SrCeAlS4 (space group P21/m) by DFT (r2SCAN) -> electron effective mass for density of states calculations 32 m₀, conduction-band effective DOS at 300 K 4.5e+21 per cm³, spacing of the two lowest conduction bands in the spin channel of the CBM 0.00 eV, hole DOS effective mass 22 m₀, valence band effective density of states N$_{v}$ at 300 K 2.6e+21 per cm³, ΔE to next VB (same spin) 0.04 eV
C7H8AgN3O4 (space group P-1) by r2SCAN+rVV10 -> electron effective mass for density of states calculations 5.3 m₀, conduction-band effective DOS at 300 K 3e+20 per cm³, energy distance from the lowest conduction band to the next 0.13 eV, m$_{h}$ 2.1 m₀, hole DOS effective mass 4.4 m₀, valence band effective density of states N$_{v}$ at 300 K 2.3e+20 per cm³
beta-BBO (BBO) by DFT (r2SCAN) -> electron effective mass for density of states calculations 0.53 m₀, conduction-band effective DOS at 300 K 9.7e+18 per cm³, energy distance from the lowest conduction band to the next 0.77 eV, m$_{h}$ 9.1 m₀, hole DOS effective mass 9.3 m₀, valence band effective density of states N$_{v}$ at 300 K 7.1e+20 per cm³
C$_{12}$H$_{10}$CoN$_{4}$O$_{6}$V$_{2}$ (space group P$\bar{1}$) by r2SCAN+rVV10 -> electron effective mass for density of states calculations 11 m₀, conduction-band effective DOS at 300 K 9.2e+20 per cm³, spacing of the two lowest conduction bands in the spin channel of the CBM 0.05 eV, hole DOS effective mass 14 m₀, valence band effective density of states N$_{v}$ at 300 K 1.3e+21 per cm³, ΔE to next VB (same spin) 0.04 eV
Ba$_{6}$Sn$_{2}$N (barium tin nitride) (space group P2$_{1}$/c) by DFT (r2SCAN) -> electron effective mass for density of states calculations 0.33 m₀, conduction-band effective DOS at 300 K 4.7e+18 per cm³, spacing of the two lowest conduction bands in the spin channel of the CBM 0.01 eV, m$_{h}$ 0.31 m₀, hole DOS effective mass 0.32 m₀
lanthanum sulfide (space group P2$_{1}$/m) by r2SCAN+rVV10 -> electron effective mass for density of states calculations 0.94 m₀, conduction-band effective DOS at 300 K 2.3e+19 per cm³, energy distance from the lowest conduction band to the next 0.48 eV, m$_{h}$ 0.98 m₀, hole DOS effective mass 1.2 m₀, valence band effective density of states N$_{v}$ at 300 K 3.1e+19 per cm³
KNa$_{2}$SmI$_{6}$ (potassium sodium samarium iodide) (space group R3) by r2SCAN+rVV10 -> electron effective mass for density of states calculations 12 m₀, conduction-band effective DOS at 300 K 1.1e+21 per cm³, energy distance from the lowest conduction band to the next 0.01 eV, m$_{h}$ 5.1 m₀, hole DOS effective mass 5.4 m₀, valence band effective density of states N$_{v}$ at 300 K 3.2e+20 per cm³
NiSbO(PO$_{4}$)$_{2}$ (space group Pnma) by r2SCAN+U -> electron effective mass for density of states calculations 3.4 m₀, conduction-band effective DOS at 300 K 1.6e+20 per cm³, spacing of the two lowest conduction bands in the spin channel of the CBM 0.00 eV, m$_{h}$ 8.9 m₀, hole DOS effective mass 6.5 m₀, valence band effective density of states N$_{v}$ at 300 K 4.2e+20 per cm³
EuSc(BO3)2 (space group R-3, no. 148) by DFT (r2SCAN) -> electron effective mass for density of states calculations 6.1 m₀, conduction-band effective DOS at 300 K 3.8e+20 per cm³, spacing of the two lowest conduction bands in the spin channel of the CBM 4.37 eV, ΔE from CBM to opposite-spin CBM 3.89 eV, m$_{h}$ 2.5 m₀, hole DOS effective mass 1.9 m₀
LuAlO3 (space group Imma) by DFT (r2SCAN) -> electron effective mass for density of states calculations 0.72 m₀, conduction-band effective DOS at 300 K 1.5e+19 per cm³, energy distance from the lowest conduction band to the next 1.30 eV, m$_{h}$ 1.9 m₀, hole DOS effective mass 3.4 m₀, valence band effective density of states N$_{v}$ at 300 K 1.6e+20 per cm³
AgAlSnSe$_{4}$ (silver aluminum tin selenide) (space group Imma) by DFT (r2SCAN) -> electron effective mass for density of states calculations 0.12 m₀, conduction-band effective DOS at 300 K 1e+18 per cm³, energy distance from the lowest conduction band to the next 0.36 eV, m$_{h}$ 0.61 m₀, hole DOS effective mass 4.0 m₀, valence band effective density of states N$_{v}$ at 300 K 2e+20 per cm³
Zn$_{5}$SeS$_{4}$ (space group I$\bar{4}$m2) by DFT (r2SCAN) -> electron effective mass for density of states calculations 0.18 m₀, conduction-band effective DOS at 300 K 2e+18 per cm³, energy distance from the lowest conduction band to the next 1.11 eV, m$_{h}$ 0.77 m₀, hole DOS effective mass 1.8 m₀, valence band effective density of states N$_{v}$ at 300 K 6e+19 per cm³